Simulation summary

compound & symmetry & system & theory & remark & result & experiment \\
\hline
GeSe2 & Pna21 & - & r2SCAN+rVV10 & - & D$_{calc}$ 4.78 g/cm³; cohesive energy (E$_{coh}$) 3.43 eV atom⁻¹ & GeSe2 (amorphous): density = 4.22 g/cm³; GeSe2 (phase not stated): cohesive energy = 3.14 eV per atom (heats of formation) \\
Be$_2$Si$_2$NAs$_3$ & #5 & - & HSE06 & - & photon energy at which the absorption coefficient reaches 10 μm⁻¹ 2.982 eV; optical reflectance for 589 nm light 28.33 %; index of refraction at 589 nm 3.276; 589 nm extinction coefficient 0.033; index of refraction at 193 nm 2.425; 193 nm extinction coefficient 2.611 & - \\
zinc-blende InP & F-43m & O on P's site next to Si on In's site & HSE06 & - & total magnetisation (charge state +2) 0 μB; total magnetisation (charge state 0) 0 μB & - \\
Y$_2$Rh$_2$Ge & #15 & - & r²SCAN & - & shear modulus 34.0 GPa; Young's modulus 92.6 GPa; negative ratio of transverse to axial strain 0.36; D$_{calc}$ 7.65 g/cm³; bulk modulus B 113 GPa; universal anisotropy 0.98 & - \\
Ca$_2$ScPt$_3$Ge$_4$ & #115 & - & r²SCAN & - & stiffness matrix element C$_{11}$ 129 GPa; stiffness matrix element C$_{12}$ 77.3 GPa; stiffness matrix element C$_{13}$ 96.8 GPa; stiffness matrix element C$_{33}$ 153 GPa; stiffness matrix element C$_{44}$ 37.1 GPa; stiffness matrix element C$_{66}$ 30.1 GPa & - \\
Mg2Ni(SeO3)2Cl2 & C2/m & - & r2SCAN+U & - & E$_{hull}$ 59 meV/atom; D$_{calc}$ 3.73 g/cm³ & - \\
Mn$_6$O$_{11}$(OH) & #9 & - & r²SCAN & - & bulk modulus B$_0$ 176 GPa & - \\
W$_3$Si$_4$ & #139 & - & r²SCAN & - & W-5d N(E$_F$) per eV per W atom 0.26; Si-3p N(E$_F$) per eV per Si atom 0.045 & - \\
Te solute in Au at 700 K & - & - & r²SCAN & - & Gibbs free energy of grain boundary segregation -0.392 eV; segregation energy at the most favourable site -0.714 eV; change in crystal volume due to one solute atom 9.520 Å3 & - \\
ordered Hg$_{0.5}$Zn$_{0.5}$S & #26 & - & r²SCAN & - & average on-site IFC (Hg) 71 N/m; average on-site IFC (Zn) 102 N/m; average on-site IFC (S) 131 N/m & - \\
KSn$_3$As$_3$ & #62 & - & r2SCAN+rVV10 & - & VBM-referenced center of mass of the occupied As 4s partial DOS -10.79 eV; As 4p PDOS per atom integrated over occupied states 3.7; VBM-referenced center of mass of the occupied As 4p partial DOS -2.96 eV & - \\
C$_{10}$H$_6$CdN$_{12}$ & #141 & - & r2SCAN+rVV10 shifted to the HSE06 gap & - & ordinary index n$_o$ at 589 nm (E ⊥ c) 1.70; n$_c$(589 nm) 2.04 & - \\
Na$_2$LaCeTi$_4$O$_{12}$ & #5 & - & r2SCAN+U & - & La 5d PDOS per atom integrated over occupied states 1.1; VBM-referenced center of mass of the occupied La 5d partial DOS -4.64 eV; La 4f PDOS per atom integrated over occupied states 0.2; VBM-referenced center of mass of the occupied La 4f partial DOS -3.62 eV; Ce 5d PDOS per atom integrated over occupied states 1.2; VBM-referenced center of mass of the occupied Ce 5d partial DOS -4.68 eV & - \\
Co$_2$NbSi & #63 & - & r²SCAN & - & ΔE$_f$ -0.41 eV atom⁻¹ & - \\
Y$_6$InSi$_2$Te$_3$ & #12 & - & r2SCAN+rVV10 & - & absorptive part of the interband relative permittivity at 3 eV 9.2; absorptive part of the interband relative permittivity at 5 eV 9.0 & - \\
ScS$_{0.5}$As$_{0.5}$ & #225 & random alloy & r²SCAN & - & mean Sc–S NN distance 2.67 Å; mean Sc–As NN distance 2.68 Å & - \\
Ca2Pd6ZnB & R-3m & - & r²SCAN & - & average Bader charge of Ca 1.43 e; average Bader charge of Pd -0.55 e; average Bader charge of Zn 0.15 e; average Bader charge of B 0.27 e & - \\
Li$_4$CaSb$_2$ & #166 & - & r2SCANh & - & computed electronic band gap 1.46 eV & - \\
GaAs & - & interstitial Br (Br$_{\mathrm{i}}$) diffusion, 1+ charge state & RPA+ on r2SCAN's orbitals & not checked against measurements & activation energy for 3D migration 1.12 eV & - \\
FeTa$_2$S$_6$ & #12 & - & r2SCAN+rVV10 & - & plasma energy 1.57 eV; root mean square (RMS) electron velocity on the Fermi surface 3.74 ×10⁵ m/s; bulk resistivity × electron mean free path 81.6 ×10⁻¹⁶ Ω m²; plasma frequency along the direction where it is lowest 0.26 eV; Drude plasma energy (maximum over directions) 2.63 eV; ρ$_{0λ}$ along the best axis 29.6 ×10⁻¹⁶ Ω m² & - \\
Na2MnScTe4 & P2/m, #10 & - & HSE06 & - & computed bandgap E$_g$ for a single spin orientation 1.63 eV & - \\
Ta$_2$V$_4$C$_3$P$_3$ & #15 & - & r²SCAN & - & Ta 5d PDOS per atom integrated over occupied states 4.0; V 3d PDOS per atom integrated over occupied states 3.9; mean energy of the filled vanadium 3d states measured from the Fermi level -3.08 eV; C 2p PDOS per atom integrated over occupied states 3.3; mean energy of the filled carbon 2p states measured from the Fermi level -4.83 eV; P 3p PDOS per atom integrated over occupied states 3.7 & - \\
ZrNb$_8$ & #139 & - & r²SCAN & - & shear modulus 21 GPa; Young's modulus 61 GPa & - \\
Ca$_2$HfIr$_4$Ge$_3$ & #115 & - & r²SCAN & - & absorptive part of the interband relative permittivity at 3 eV 13; absorptive part of the interband relative permittivity at 5 eV 7.4 & - \\